Simulation summary

Compound & Space group & Theory & Mean distance from Pt to its 4 nearest neighbours [Å] & Mean distance from Pd to its 4 nearest neighbours [Å] \\
\hline
Nb$_4$Pd$_3$PtGe$_4$ & Pm & DFT-r2SCAN & 2.505 & 2.487 \\